{"compound": "La8P3Se5", "space_group": "R-3m", "method": "r2SCAN+rVV10", "mean Bader atomic volume of lanthanum [Å³]": 23.0, "mean Bader atomic volume of phosphorus [Å³]": 32.1, "mean Bader atomic volume of selenium [Å³]": 33.4}
{"compound": "Pd9AgZn2", "space_group": "P4/mmm", "method": "r²SCAN", "mean Bader atomic volume of palladium [Å³]": 15.6, "mean Bader atomic volume of silver [Å³]": 14.9, "mean Bader atomic volume of zinc [Å³]": 11.1}
{"compound": "ZrAl", "space_group": "P4/mmm", "method": "r²SCAN", "mean Bader atomic volume of zirconium [Å³]": 17.6, "mean Bader atomic volume of aluminum [Å³]": 20.9}
{"compound": "CoMnWO6", "space_group": "P-31c", "method": "r2SCAN+U", "mean Bader atomic volume of cobalt [Å³]": 9.4, "mean Bader atomic volume of manganese [Å³]": 6.6, "mean Bader atomic volume of tungsten [Å³]": 8.5, "mean Bader atomic volume of oxygen [Å³]": 11.7}